DFT results

r²SCAN+rVV10 gives CsSr2Cl5 (space group P4/mmm) a centre of gravity of the occupied Cs p-orbital PDOS of -5.65 eV and an E_min(Cl p band) − E_max(Cs p band) of 3.70 eV.